Computed values

DFT-PBEsol gives hexagonal Nb5As4Se (P-6m2) a total spin moment per formula unit of 0.00 μB.
rVV10 gives 1T-vanadium diselenide (P-3m1) a total spin moment per formula unit of 0.78 μB.